Computed values

r2SCAN+rVV10 predicts that rhombohedral CsLi₂ScI₆ (R3̄) has a DOS effective mass md* of the conduction band of 9.3 m_e, an effective density of states in the conduction band at 300 K of 7.1e+20 cm⁻³, an energy separation between the two lowest conduction bands of 0.01 eV, an effective hole mass of 1.8 m_e, a hole DOS effective mass of 4.6 m_e and a NV (300 K) of 2.5e+20 cm⁻³.
r2SCAN+U predicts that trigonal Ba₃Fe₂MoO₉ (P3̄m1) has a DOS effective mass md* of the conduction band of 6.9 m_e, an effective density of states in the conduction band at 300 K of 4.6e+20 cm⁻³, an energy of the next same-spin conduction band above the lowest conduction band of 0.04 eV, an effective hole mass of 1.4 m_e, a hole DOS effective mass of 4.2 m_e and a NV (300 K) of 2.1e+20 cm⁻³.
r2SCAN+rVV10 predicts that monoclinic Na₃Ce₂NpTe₆ (C2/m) has a DOS effective mass md* of the conduction band of 2.3 m_e, an effective density of states in the conduction band at 300 K of 8.5e+19 cm⁻³, an energy of the next same-spin conduction band above the lowest conduction band of 0.00 eV, a ΔE from CBM to opposite-spin CBM of 0.29 eV, a hole DOS effective mass of 19 m_e and a NV (300 K) of 2e+21 cm⁻³.
r2SCAN meta-GGA gives Ag9AlS6 (P1) a DOS effective mass md* of the conduction band of 0.14 m_e, an effective density of states in the conduction band at 300 K of 1.4e+18 cm⁻³, an energy separation between the two lowest conduction bands of 2.38 eV, an effective hole mass of 1.5 m_e, a hole DOS effective mass of 2.4 m_e and a NV (300 K) of 9.3e+19 cm⁻³.
r2SCAN+rVV10 gives monoclinic C₈H₈CuN₁₄O₄ (P2₁/c) a DOS effective mass md* of the conduction band of 20 m_e, an effective density of states in the conduction band at 300 K of 2.2e+21 cm⁻³, an energy of the next same-spin conduction band above the lowest conduction band of 1.55 eV, a hole DOS effective mass of 17 m_e, a NV (300 K) of 1.7e+21 cm⁻³ and an E(VB) − E(VB−1) in the spin channel of the valence-band maximum of 0.18 eV.
r2SCAN+rVV10 predicts that monoclinic Cs₃Sc₂PuS₆ (C2/m) has a DOS effective mass md* of the conduction band of 3.1 m_e, an effective density of states in the conduction band at 300 K of 1.4e+20 cm⁻³, an energy of the next same-spin conduction band above the lowest conduction band of 0.00 eV, a hole DOS effective mass of 20 m_e, a NV (300 K) of 2.2e+21 cm⁻³ and an E(VB) − E(VB−1) in the spin channel of the valence-band maximum of 0.14 eV.
r2SCAN+rVV10 gives tetragonal BaBiTe₂F (P4/nmm) a DOS effective mass md* of the conduction band of 2.6 m_e, an effective density of states in the conduction band at 300 K of 1.1e+20 cm⁻³, an energy separation between the two lowest conduction bands of 0.00 eV, an effective hole mass of 1.7 m_e, a hole DOS effective mass of 4.2 m_e and a NV (300 K) of 2.2e+20 cm⁻³.
r2SCAN meta-GGA predicts that orthorhombic CaAcPH₂ (Cmcm) has a DOS effective mass md* of the conduction band of 0.59 m_e, an effective density of states in the conduction band at 300 K of 1.1e+19 cm⁻³, an energy separation between the two lowest conduction bands of 0.48 eV, an effective hole mass of 0.35 m_e, a hole DOS effective mass of 0.51 m_e and a NV (300 K) of 9.1e+18 cm⁻³.
r2SCAN meta-GGA predicts that rhombohedral Ba₃In(BO₃)₃ (R3̄) has a DOS effective mass md* of the conduction band of 0.66 m_e, an effective density of states in the conduction band at 300 K of 1.3e+19 cm⁻³, an energy separation between the two lowest conduction bands of 1.38 eV, an effective hole mass of 12 m_e, a hole DOS effective mass of 18 m_e and a NV (300 K) of 1.9e+21 cm⁻³.
r2SCAN+rVV10 gives monoclinic Tl₃ScPu₂Se₆ (C2/m) a DOS effective mass md* of the conduction band of 16 m_e, an effective density of states in the conduction band at 300 K of 1.6e+21 cm⁻³, an energy of the next same-spin conduction band above the lowest conduction band of 0.00 eV, a hole DOS effective mass of 17 m_e, a NV (300 K) of 1.8e+21 cm⁻³ and an E(VB) − E(VB−1) in the spin channel of the valence-band maximum of 0.00 eV.
r2SCAN+rVV10 gives monoclinic Sr₄GeBr₄ (C2/m) a DOS effective mass md* of the conduction band of 0.60 m_e, an effective density of states in the conduction band at 300 K of 1.2e+19 cm⁻³, an energy separation between the two lowest conduction bands of 0.60 eV, an effective hole mass of 0.79 m_e, a hole DOS effective mass of 2.2 m_e and a NV (300 K) of 8.4e+19 cm⁻³.
r2SCAN+rVV10 gives monoclinic CsYP₂Se₄S₃ (C2) a DOS effective mass md* of the conduction band of 1.2 m_e, an effective density of states in the conduction band at 300 K of 3.3e+19 cm⁻³, an energy separation between the two lowest conduction bands of 0.63 eV, an effective hole mass of 1.9 m_e, a hole DOS effective mass of 3.0 m_e and a NV (300 K) of 1.3e+20 cm⁻³.
r2SCAN meta-GGA gives monoclinic Li₄TlBiO₆ (C2) a DOS effective mass md* of the conduction band of 0.42 m_e, an effective density of states in the conduction band at 300 K of 6.8e+18 cm⁻³, an energy separation between the two lowest conduction bands of 2.40 eV, an effective hole mass of 2.7 m_e, a hole DOS effective mass of 5.4 m_e and a NV (300 K) of 3.1e+20 cm⁻³.
r2SCAN+U predicts that monoclinic Na₃Fe₅O₉ (C2/c) has a DOS effective mass md* of the conduction band of 17 m_e, an effective density of states in the conduction band at 300 K of 1.8e+21 cm⁻³, an energy of the next same-spin conduction band above the lowest conduction band of 0.01 eV, an effective hole mass of 12 m_e, a hole DOS effective mass of 8.0 m_e and a NV (300 K) of 5.7e+20 cm⁻³.
r2SCAN+rVV10 predicts that Cu2InAlTe4 (I-4) has a DOS effective mass md* of the conduction band of 0.25 m_e, an effective density of states in the conduction band at 300 K of 3.1e+18 cm⁻³, an energy separation between the two lowest conduction bands of 0.67 eV, an effective hole mass of 0.53 m_e, a hole DOS effective mass of 1.4 m_e and a NV (300 K) of 4.2e+19 cm⁻³.
r2SCAN+U predicts that beta-Sr₂VO₄ has a DOS effective mass md* of the conduction band of 7.5 m_e, an effective density of states in the conduction band at 300 K of 5.1e+20 cm⁻³, an energy of the next same-spin conduction band above the lowest conduction band of 0.00 eV, a hole DOS effective mass of 21 m_e, a NV (300 K) of 2.5e+21 cm⁻³ and an E(VB) − E(VB−1) in the spin channel of the valence-band maximum of 0.00 eV.
r2SCAN meta-GGA predicts that SrGeO3 (P212121) has a DOS effective mass md* of the conduction band of 0.42 m_e, an effective density of states in the conduction band at 300 K of 6.8e+18 cm⁻³, an energy separation between the two lowest conduction bands of 1.06 eV, an effective hole mass of 4.7 m_e, a hole DOS effective mass of 9.6 m_e and a NV (300 K) of 7.5e+20 cm⁻³.
r2SCAN+rVV10 gives C10H18MnN2O8 (P21/c) a DOS effective mass md* of the conduction band of 6.6 m_e, an effective density of states in the conduction band at 300 K of 4.3e+20 cm⁻³, an energy of the next same-spin conduction band above the lowest conduction band of 0.00 eV, an effective hole mass of 19 m_e, a hole DOS effective mass of 10 m_e and a NV (300 K) of 8.4e+20 cm⁻³.
r2SCAN+U predicts that rhombohedral RbIn₂UBr₆ (R3) has a DOS effective mass md* of the conduction band of 3.6 m_e, an effective density of states in the conduction band at 300 K of 1.7e+20 cm⁻³, an energy of the next same-spin conduction band above the lowest conduction band of 0.03 eV, a ΔE from CBM to opposite-spin CBM of 0.09 eV, a hole DOS effective mass of 9.0 m_e and a NV (300 K) of 6.8e+20 cm⁻³.
r2SCAN+rVV10 gives orthorhombic C₆H₇BrN₂O₂ (Fdd2) a DOS effective mass md* of the conduction band of 10 m_e, an effective density of states in the conduction band at 300 K of 7.9e+20 cm⁻³, an energy separation between the two lowest conduction bands of 0.00 eV, an effective hole mass of 6.3 m_e, a hole DOS effective mass of 7.7 m_e and a NV (300 K) of 5.4e+20 cm⁻³.
r2SCAN+rVV10 gives SiAsTe3 (R-3) a DOS effective mass md* of the conduction band of 0.36 m_e, an effective density of states in the conduction band at 300 K of 5.5e+18 cm⁻³, an energy separation between the two lowest conduction bands of 0.40 eV, an effective hole mass of 0.51 m_e, a hole DOS effective mass of 2.2 m_e and a NV (300 K) of 8.3e+19 cm⁻³.
r2SCAN+rVV10 gives rhombohedral HgIn₂NpCl₆ (R3) a DOS effective mass md* of the conduction band of 16 m_e, an effective density of states in the conduction band at 300 K of 1.6e+21 cm⁻³, an energy of the next same-spin conduction band above the lowest conduction band of 0.01 eV, a ΔE from CBM to opposite-spin CBM of 0.49 eV, an effective hole mass of 2.8 m_e and a hole DOS effective mass of 2.7 m_e.
r2SCAN+rVV10 predicts that hexagonal W₃MoTe₆Se₂ (P6̄m2) has a DOS effective mass md* of the conduction band of 0.94 m_e, an effective density of states in the conduction band at 300 K of 2.3e+19 cm⁻³, an energy separation between the two lowest conduction bands of 0.73 eV, an effective hole mass of 0.79 m_e, a hole DOS effective mass of 1.3 m_e and a NV (300 K) of 3.6e+19 cm⁻³.
r2SCAN+U predicts that Lu2Co(SO4)2(TeO3)2 (P-1) has a DOS effective mass md* of the conduction band of 8.0 m_e, an effective density of states in the conduction band at 300 K of 5.7e+20 cm⁻³, an energy of the next same-spin conduction band above the lowest conduction band of 0.27 eV, a ΔE from CBM to opposite-spin CBM of 0.33 eV, an effective hole mass of 10 m_e and a hole DOS effective mass of 6.2 m_e.